First-principles data

ZnAu2SiSe4 (I-4) by optB88-vdW → unit cell volume 396.3 Å³, number of atoms in the cell 16
IrRh5Sc2 (Pbam) by r²SCAN → unit cell volume (16 atoms) 237.3 Å³, volume per atom 14.83 Å³
Ca4Ba2P2SbAs (I4mm) by PET-OMAD-S+D3(BJ) (machine-learned potential) → cell volume 693.5 Å³, number of formula units Z 2
HfTaMoO6 (P21/c) by r2SCAN+U+rVV10 → cell volume 428.8 Å³, number of atoms in the cell 36
InCu2BaSe3S (Cm) by GGA-PBEsol → unit-cell volume (Z = 2) 379.4 Å³
Ca4NaGe3 (I4/mcm) by r²SCAN → cell volume 867.2 Å³, number of atoms in the cell 32
Ga2MnSrO6 (P21/c) by r2SCAN+U → unit-cell volume 516.0 Å³, number of atoms in the cell 40
NaB12 (Fm-3m) by GGA-PBE → conventional cell volume (Z = 4) 418.6 Å³, volume per atom 8.050 Å³